Simulation summary

r2SCAN with spin–orbit coupling gives holes in VN (I41md) (remark: The undoped crystal's own electrons and holes change the coefficient by 10 μV/K or more up to 10¹⁹ per cm³ at 300 K, up to 10²⁰ at 600 K and up to 10²⁰ at 900 K, and the second set's often at heavier doping and lower temperature too. Those values hang on the gap, and on giving electrons and holes the same relaxation time. r2SCAN usually makes a gap too narrow. HSE06 gives these bands a gap of 0.34 eV) a thermoelectric power (TEP) at 600 K with doping of 1e+18 per cubic centimetre of 48 μV/K, a thermoelectric power (TEP) at 600 K with doping of 1e+19 per cubic centimetre of 66 μV/K, a thermoelectric power (TEP) at 600 K with doping of 1e+20 per cubic centimetre of 122 μV/K and a thermoelectric power (TEP) at 600 K with doping of 1e+21 per cubic centimetre of 69 μV/K.
r2SCAN with spin–orbit coupling predicts that holes in the valence band of wurtzite-derived CdGeN₂ has a thermoelectric power (TEP) at 600 K with doping of 1e+18 per cubic centimetre of 803 μV/K, a thermoelectric power (TEP) at 600 K with doping of 1e+19 per cubic centimetre of 605 μV/K, a thermoelectric power (TEP) at 600 K with doping of 1e+20 per cubic centimetre of 407 μV/K and a thermoelectric power (TEP) at 600 K with doping of 1e+21 per cubic centimetre of 214 μV/K.
HSE06 with spin–orbit coupling gives electrons in alpha-P3N5 (C2/c) a thermoelectric power (TEP) at 600 K with doping of 1e+18 per cubic centimetre of -686 μV/K, a thermoelectric power (TEP) at 600 K with doping of 1e+19 per cubic centimetre of -488 μV/K and a thermoelectric power (TEP) at 600 K with doping of 1e+20 per cubic centimetre of -291 μV/K.
r2SCAN with spin–orbit coupling gives n-type conduction in half-Heusler ScPtSb (F4̄3m, cubic) (remark: The undoped crystal's own electrons and holes change the coefficient by 10 μV/K or more up to 10¹⁸ per cm³ at 600 K and up to 10¹⁹ at 900 K, and the second set's often at heavier doping and lower temperature too. Those values, of which some even have their sign reversed, hang on the gap, and on giving electrons and holes the same relaxation time. HSE06 gives these bands a gap of 0.79 eV) a thermoelectric power (TEP) at 600 K with doping of 1e+18 per cubic centimetre of -374 μV/K, a thermoelectric power (TEP) at 600 K with doping of 1e+19 per cubic centimetre of -519 μV/K, a thermoelectric power (TEP) at 600 K with doping of 1e+20 per cubic centimetre of -328 μV/K and a thermoelectric power (TEP) at 600 K with doping of 1e+21 per cubic centimetre of -144 μV/K.
HSE06 gives holes in the valence band of hexagonal Dy₂O₃ a thermoelectric power (TEP) at 600 K with doping of 1e+18 per cubic centimetre of 682 μV/K, a thermoelectric power (TEP) at 600 K with doping of 1e+19 per cubic centimetre of 485 μV/K, a thermoelectric power (TEP) at 600 K with doping of 1e+20 per cubic centimetre of 301 μV/K and a thermoelectric power (TEP) at 600 K with doping of 1e+21 per cubic centimetre of 170 μV/K.
r2SCAN with spin–orbit coupling predicts that holes in Cd2SnSiP4 (I-4) has a thermoelectric power (TEP) at 600 K with doping of 1e+18 per cubic centimetre of 677 μV/K, a thermoelectric power (TEP) at 600 K with doping of 1e+19 per cubic centimetre of 479 μV/K, a thermoelectric power (TEP) at 600 K with doping of 1e+20 per cubic centimetre of 287 μV/K and a thermoelectric power (TEP) at 600 K with doping of 1e+21 per cubic centimetre of 124 μV/K.
HSE06 with spin–orbit coupling predicts that n-type conduction in Ba₆Te₅Se (C2/m, monoclinic) has a thermoelectric power (TEP) at 600 K with doping of 1e+18 per cubic centimetre of -577 μV/K, a thermoelectric power (TEP) at 600 K with doping of 1e+19 per cubic centimetre of -380 μV/K, a thermoelectric power (TEP) at 600 K with doping of 1e+20 per cubic centimetre of -190 μV/K and a thermoelectric power (TEP) at 600 K with doping of 1e+21 per cubic centimetre of -53 μV/K.
HSE06 with spin–orbit coupling predicts that electrons in Ca12Al14O33 (I-4) has a thermoelectric power (TEP) at 600 K with doping of 1e+18 per cubic centimetre of -501 μV/K, a thermoelectric power (TEP) at 600 K with doping of 1e+19 per cubic centimetre of -305 μV/K and a thermoelectric power (TEP) at 600 K with doping of 1e+20 per cubic centimetre of -129 μV/K.
r2SCAN with spin–orbit coupling gives holes in the valence band of ZnIn₂SnSb₄ (I4̄2m, tetragonal) (remark: The undoped crystal's own electrons and holes change the coefficient by 10 μV/K or more up to 10¹⁹ per cm³ at 300 K, up to 10¹⁹ at 600 K and up to 10²⁰ at 900 K, and the second set's often at heavier doping and lower temperature too. Those values, of which some even have their sign reversed, hang on the gap, and on giving electrons and holes the same relaxation time. r2SCAN usually makes a gap too narrow. HSE06 gives these bands a gap of 0.22 eV) a thermoelectric power (TEP) at 600 K with doping of 1e+18 per cubic centimetre of -75 μV/K, a thermoelectric power (TEP) at 600 K with doping of 1e+19 per cubic centimetre of 121 μV/K and a thermoelectric power (TEP) at 600 K with doping of 1e+20 per cubic centimetre of 128 μV/K.